First-principles data

Compound  Symmetry  Theory  Remark  Result
tungsten iron boride W2FeB2  Immm  r²SCAN  -  cell volume V (Z = 2) 103.4 Å³
NaTiSbO5  Cc  r²SCAN  -  cell volume V (32 atoms) 425.0 Å³
tin tungsten oxide Sn2WO4  P2_1/c  r²SCAN+rVV10  -  cell volume V 864.1 Å³; number of formula units Z 8
niobium chromium gallium carbide Nb12CrGa5C6  Amm2  r²SCAN  -  cell volume V (Z = 2) 696.5 Å³
HfMo intermetallic  Cmme  PBEsol  -  cell volume V (8 atoms) 144.1 Å³
rubidium telluride Rb2Te7  P4/m  r²SCAN+rVV10  -  cell volume V (Z = 2) 764.5 Å³
MgZn4Te5  I-4  HSEsol  -  cell volume V 578.0 Å³; number of formula units Z 2
calcium chromium fluoride CaCrF5  C2/c  r²SCAN+U  -  cell volume V (Z = 4) 395.9 Å³; volume per atom 14.14 Å³
Ge2Sb2Te5  Cm  PBEsol  -  cell volume V 539.7 Å³; number of atoms in the cell 18
manganese nickel tin nitride MnNi2SnN  P4/mmm  r²SCAN  -  cell volume V (5 atoms) 60.17 Å³; volume per atom 12.03 Å³
YLuTi2N2O4  C2  r²SCAN  -  cell volume V (20 atoms) 227.3 Å³
PbIBr  P3m1  r²SCAN+rVV10  -  cell volume V (Z = 1) 115.8 Å³
indium gallium arsenide In2GaAs3  Imm2  r²SCAN  -  cell volume V 317.5 Å³; number of formula units Z 2
titanium indium nitride Ti6In2N  P-3m1  r²SCAN+SOC  -  cell volume V (9 atoms) 146.0 Å³
InGaAlVAs4  Pm  PBEsol  -  cell volume V (Z = 1) 191.2 Å³
hafnium niobium fluoride HfNbF6  Fm-3m  r²SCAN  doubtful: a missing or small moment may come from starting with too little spin, or none  cell volume V 573.3 Å³; number of formula units Z 4
ScAl7V24O72  P-1  r²SCAN  -  cell volume V 1532 Å³; number of formula units Z 1; volume per atom 14.73 Å³
SrCaFe(PO4)2  P-1  r²SCAN+U  -  cell volume V 330.2 Å³; number of formula units Z 2
BaScB2O6  R-3  OFR2  -  cell volume V (hexagonal axes) 386.8 Å³; number of formula units Z 3
(AsF3)(BF3)  P2_1  r²SCAN+rVV10  -  cell volume V (Z = 2) 229.9 Å³
magnesium lead selenide MgPb3Se4  P-43m  WC  -  cell volume V 283.3 Å³; number of formula units Z 1
strontium lanthanum rhenium nitride SrLaReN4  P2_1/m  r²SCAN  -  cell volume V 245.8 Å³; number of atoms in the cell 14
zirconium tantalum niobium sulfide Zr2TaNb5S12  P1  r²SCAN  -  cell volume V 430.4 Å³; number of atoms in the cell 20; volume per atom 21.52 Å³
Nb2GaAl3 intermetallic  R-3m  LDA  -  cell volume V (hexagonal axes) 271.7 Å³; number of formula units Z 3; volume per atom 15.10 Å³
Ba4SnC3  C2/m  r²SCAN  -  cell volume V 519.5 Å³; number of atoms in the cell 16; volume per atom 32.47 Å³
In4AlN4Sb  R3m  PBEsol  -  cell volume V (hexagonal axes) 526.9 Å³; number of formula units Z 3; volume per atom 17.56 Å³
Ba3Pd2Zn4 intermetallic  C2/m  PET-OMat-S (machine-learned potential)  -  cell volume V (Z = 2) 503.8 Å³; volume per atom 27.99 Å³
GeTaSi2C3Sn  Cm  r²SCAN  -  cell volume V 243.9 Å³; number of formula units Z 2; volume per atom 15.24 Å³
ScNb3C2P2  P3m1  MACE-MPA-0 (machine-learned potential)  -  cell volume V 111.7 Å³; number of formula units Z 1; volume per atom 13.96 Å³
nickel boride Ni3B  Pnma  revTPSS  -  cell volume V 144.3 Å³; number of formula units Z 4
In2TeS2  Imm2  LDA  -  cell volume V 273.6 Å³; number of formula units Z 2
Mg4La2PtAg intermetallic  Amm2  AM05  -  cell volume V 376.9 Å³; number of formula units Z 2